Computed values

Crystal & Space group & System & Functional & Number of singly occupied orbitals in the +1 charge state & Number of singly occupied orbitals in the 0 charge state & Number of singly occupied orbitals in the -1 charge state \\
\hline
Bi$_2$O$_3$ (bismuth(III) oxide) & P2$_1$/c, no. 14 & Zr replacing Bi, reduced coordinates (0.07, 0.13, 0.16), position 4e & r2SCAN with HSE06 band edges & 0.00 & 1 & 0.00 \\